tetragonal Ti4NbAl3 in P4/mmm
functional: r2SCAN
absolute value of the nuclear quadrupole coupling constant of niobium: 43.7 MHz
highest Nb NQR frequency: 7.28 MHz

monoclinic La8CuGa2 in C2/m
functional: r2SCAN
density of states at the Fermi level: 0.87 per eV per atom

cubic Cr3B7O13Br in F-43c
functional: r2SCAN+U and HSE06
maximum polar LO phonon wavenumber: 1250 cm⁻¹

C12H8AuN5O3 in C2
functional: r2SCAN+D3(BJ)-ATM
remark: doubtful
hole effective mass m_h* harmonically averaged over directions: 2.385 m₀

Ce2PuO4Te in P4/mmm
functional: r2SCAN+U
enthalpy of formation: -3.42 eV/atom

tetragonal CrZrSbO6 in P42nm
functional: r2SCAN+U
elastic stiffness constant C11: 272 GPa
elastic stiffness constant C12: 183 GPa
elastic stiffness constant C13: 149 GPa
elastic stiffness constant C33: 438 GPa
elastic stiffness constant C44: 104 GPa
elastic stiffness constant C66: 212 GPa

monoclinic BaGa2TeO6 in C2/c
functional: r2SCAN
electron effective mass for density of states calculations: 5.6 m₀
conduction-band effective DOS at 300 K: 3.3e+20 per cm³
energy separation to the next conduction band: 0.19 eV
effective mass of a hole (m*_h): 4.9 m₀
hole density-of-states effective mass: 8.3 m₀
N_v at 300 K: 6e+20 per cm³

CaRu2O6 in P-31m
functional: r2SCAN
m_e* (∥ ab): 8.0 m₀
m_e* along c: 2.3 m₀

trigonal La6FeSn2S14 in P3
functional: r2SCAN
energy above the convex hull: 1 meV per atom
cohesive energy: 5.15 eV/atom
ρ: 4.67 g/cm^3
formation energy per atom including spin-orbit coupling: -1.834 eV/atom
measured: La3Fe0.5SnS7 (alloy, hexagonal, P63): density = 4.752 g/cm³ (calculated from lattice parameters)

SmTiO3Cl in C2/m
functional: HSE06
ε_∞: 4.03
refractive index n: 2.01
optical birefringence: 0.090
electronic zero-frequency reflectivity R(0): 0.112
electronic contribution to the polarizability: 11.2 Å³ per formula unit

RuS2(100) (Pa-3) on a SrMoO4(001) (I41/a) substrate
functional: r2SCAN+rVV10
work of separation: 1.26 J/m²
shortest film–substrate distance: 2.23 Å
interface dipole Δ: 0.76 eV

cubic Sr2AgAs in Fm-3m
functional: r2SCAN+rVV10
enthalpy of formation: -0.82 eV/atom

monoclinic La2Si2O7 in P21/c
functional: r2SCAN
ε_∞: 3.21
ionic contribution to the dielectric constant: 8.04
refractive index n: 1.79
optical birefringence: 0.074
electronic zero-frequency reflectivity R(0): 0.081
electronic contribution to the polarizability: 16.2 Å³ per formula unit
measured: La2Si2O7 (phase not stated): refractive index = 1.762 (at 589 nm, greatest principal value)

monoclinic Rb3PrAc2Se6 in C2/m
functional: r2SCAN+rVV10
NN Pr–Se separation: 3.01 Å
NN Ac–Se separation: 3.10 Å
NN Rb–Se separation: 3.44 Å

Cr5Al in Cmmm
functional: r2SCAN
remark: doubtful
largest local magnetic moment (spin contribution): 2.859 Bohr magnetons

cubic CaSi2 in P4332
functional: r2SCAN
CIELAB lightness: 77
color coordinate a*: 0.00
CIELAB b*: 2
CIE 1976 a,b chroma: 2

tetragonal CuAl8 in I4/mmm, +1% biaxial strain in the (001) plane
functional: HSE06
calculated bandgap: 0.00 eV

orthorhombic Ti3Ni2Cu in Cmmm
functional: r2SCAN
normalized volume derivative of the magnetic moment, (V/M)(dM/dV): 2.38
bulk modulus (K): 154 GPa

orthorhombic Rb2Au2ZrTe4 in C222
functional: r2SCAN + SOC
valence-band spin-splitting energy: 11 meV
linear spin-splitting coefficient for holes: 0.30 eV Å
CB spin splitting: 11 meV
spin-splitting strength α in the conduction band: 0.27 eV Å

olivine Mg2GeO4, p-type conduction
functional: HSE06 + SOC
thermoelectric power at 600 K and a carrier density of 1e+18 cm⁻³: 760 μV/K
thermoelectric power at 600 K and a carrier density of 1e+19 cm⁻³: 561 μV/K
thermoelectric power at 600 K and a carrier density of 1e+20 cm⁻³: 364 μV/K
thermoelectric power at 600 K and a carrier density of 1e+21 cm⁻³: 174 μV/K

ganomalite (Ca5Pb9MnSi9O33)
functional: r2SCAN+U
average Ca Bader charge: 1.64 e
average Pb Bader charge: 1.38 e
average Mn Bader charge: 1.58 e
average Si Bader charge: 3.30 e
average O Bader charge: -1.57 e

cubic PuRu in Pm-3m
functional: r2SCAN
remark: doubtful; without LO-TO splitting
ω_max(Γ): 129 cm⁻¹

rhombohedral AlCr12Rh7O48 in R3
functional: r2SCAN+U
enthalpy of formation: -1.52 eV/atom

Ti4WCo in Cmmm
functional: PBEsol
electronic DOS in a window of about ±0.2 eV centered on the Fermi energy: 1.476 states/eV per atom
Hill-averaged shear modulus G_H: 51.74 GPa
Young's modulus (Voigt–Reuss–Hill average): 139.5 GPa
Poisson's ratio (Voigt–Reuss–Hill average): 0.348
polycrystalline longitudinal sound velocity: 5.246 km/s
transverse sound velocity v_t of the polycrystalline aggregate: 2.531 km/s

CuGeO3 in P21/c
functional: r2SCAN+U
E(lowest collinear) − E(spin spiral): 0.0 meV per magnetic atom
portion of the energy cost of twisting the magnetic order offset by frustrated couplings: 45 %
angle away from parallel or antiparallel alignment for the spiral's nearest rotating spins: 0.00 deg
spin rotation per unit length along the spiral propagation direction: 0 ° per nm

Ti3Mo3Ge2Si in P31m, neutral Ti-on-Ge antisite, 27-atom cell, from the pure elements
functional: r2SCAN
E_f: 1.91 eV

cubic Cd4Te3Se in P-43m
functional: r2SCAN
remark: signs depend on the cell's orientation
d14 coefficient for second-harmonic generation: -59.8 pm/V

tetragonal YPd7Ga2 in I4/mmm
functional: r2SCAN
product of resistivity and electron mean free path along the least favourable axis: 30.1 ×10⁻¹⁶ Ω m²

hexagonal Pd2Ge
functional: PBEsol
bulk resistivity at room temperature: 16.5 uOhm cm

orthorhombic IrSeBr in Pmmn
functional: HSE06+D3(BJ)
electron effective mass m*: 0.23 m₀

triclinic MgMn4O4F6 in P1
functional: r2SCAN + SOC
magneto-crystalline anisotropy energy density K_MCA: 1.25 MJ/m³
MAE: 0.34 meV per magnetic atom

orthorhombic TiRuIr2O8 in Imm2
functional: LDA
remark: doubtful: it includes the strain energy of another functional's geometry
enthalpy of formation: -1.74 eV/atom